{"compound": "RbNdP4O12", "space_group": "C2/c", "system": "300 K", "method": "r²SCAN", "percentage ratio of third-order to harmonic forces under classical thermal sampling": 13, "four-phonon percentage of the total scattering rate of heat-carrying phonons": 17, "percentage contribution of tunneling to thermal conductivity": 26}
{"compound": "Ag3PtRh3O8", "space_group": "C2/m", "method": "r²SCAN", "shear modulus G [GPa]": 31.1, "elastic modulus [GPa]": 86.7, "Poisson coefficient": 0.39, "calculated density [g/cm3]": 7.78, "bulk modulus of elasticity [GPa]": 136, "A^U": 8.7}